According to PET-OMat-S (machine-learned potential), Ni3 Sn4 (C2/m) (at 5 gigapascals) has a lowest optical phonon at the zone centre (negative if imaginary) of 97.36 cm⁻¹.
At the optB88-vdW level, Hf1 Se2 (R-3m) shows a lowest optical phonon at the zone centre (negative if imaginary) of 89.58 cm⁻¹.
At the PET-OMat-S (machine-learned potential) level, Al3 Cu2 Ni2 (I4mm) shows a lowest optical phonon at the zone centre (negative if imaginary) of 113.7 cm⁻¹.
According to hybrid DFT (HSE06), In2 O2 Sr2 Te3 (C2/m) has a lowest optical phonon at the zone centre (negative if imaginary) of 25.72 cm⁻¹.
At the hybrid DFT (HSE06) level, Cu2 P1 S4 (I-42m) (remark: doubtful: it relaxed to a cell whose proportions differ from the given one's by over 8%) shows a lowest optical phonon at the zone centre (negative if imaginary) of 76.21 cm⁻¹.
At the HSE06+D3(BJ) level, ScSbS2F2 (Pmn21) shows a lowest optical phonon at the zone centre (negative if imaginary) of 35.53 cm⁻¹.
According to DFT (r2SCAN), AgTlGeSe4 (I-4) has a lowest optical phonon at the zone centre (negative if imaginary) of 42.07 cm⁻¹.
According to DFT-LDA, Bi2 Te3 (I4_1md) has a lowest optical phonon at the zone centre (negative if imaginary) of -42.40 cm⁻¹.
According to PET-OMAD-S (machine-learned potential), Cu1 Na2 P1 S4 (I-4) has a lowest optical phonon at the zone centre (negative if imaginary) of 54.79 cm⁻¹.
According to DFT (r2SCAN), Fe2Co (P-3m1) (+1.5% biaxial strain in the (0001) plane) has a lowest optical phonon at the zone centre (negative if imaginary) of 204.9 cm⁻¹.
At the PET-OMat-S (machine-learned potential) level, Ta3Mn (P4/mmm) shows a lowest optical phonon at the zone centre (negative if imaginary) of 100.5 cm⁻¹.
At the DFT (r2SCAN) level, scheelite-type BaMoO4 (I4_1/a) (uniaxial strain ε = +1.6% along [100]) shows a lowest optical phonon at the zone centre (negative if imaginary) of 77.82 cm⁻¹, a mean electronic relative permittivity of 3.370 and a long-wavelength refractive index (mean over directions) of 1.836.
According to PET-OMat-S (machine-learned potential), Al1 Ga2 N5 Y2 (R-3m) (in the unit cell of Y2Sc2AlN5) has a lowest optical phonon at the zone centre (negative if imaginary) of -243.2 cm⁻¹.
At the DFT (r2SCAN) level, Cu1 S1 Se2 Sn1 Y1 (Cc) shows a lowest optical phonon at the zone centre (negative if imaginary) of 48.56 cm⁻¹, a mean electronic relative permittivity of 8.821 and a long-wavelength refractive index (mean over directions) of 2.970.
According to DFT (r2SCAN), S3 V2 (R-3c) (at 6 gigapascals) has a lowest optical phonon at the zone centre (negative if imaginary) of 132.9 cm⁻¹.
According to hybrid DFT (HSE06), CaIn2O4 (Fd-3m) (-3.6% biaxial strain in the (001) plane) has a lowest optical phonon at the zone centre (negative if imaginary) of 89.11 cm⁻¹.